Computed values

r2SCAN predicts that YPt₂In (space group P6₃/mmc) has a resistivity at 300 K of a square wire 8 nm wide in r2SCAN of 33.8 μΩ cm.

r2SCAN gives Na₃BaTa₄O₁₂ (space group Im-3) a resistivity at 300 K of a square wire 8 nm wide in r2SCAN of 55.9 μΩ cm.

r2SCAN gives LiN₂ (space group R-3m) a resistivity at 300 K of a square wire 8 nm wide in r2SCAN of 27.4 μΩ cm.